formula & space group & system & method & remark & result \\
\hline
magnesium metasilicate orthopyroxene & - & Mg vacancy, site 8c at 0.14 0.12 0.51 & HSE & - & charge-state transition level (1-/0) referenced to the VBM 1.34 eV; charge-state transition level (1-/0) under the CBM 5.43 eV; charge-state transition level (2-/1-) referenced to the VBM 1.84 eV; charge-state transition level (2-/1-) under the CBM 4.93 eV \\
AlZnSbTe & I2$_1$2$_1$2$_1$ & - & r²SCAN & - & net magnetic moment μ 0.00 μ_B/atom \\
MoGeO2 & R-3m & -3% uniaxial strain along [11-20], other dimensions held & WC & doubtful & DOS near E$_F$ (about ±0.2 eV) 0.326 states/eV per atom \\
PtSc$_2$Si & P2$_1$/m & - & r²SCAN & - & DOS at the Fermi level 0.18 per eV per atom \\